1. Ca8N5 in C2/m, (001) surface: DFT-r2SCAN surface energy 0.7 J/m²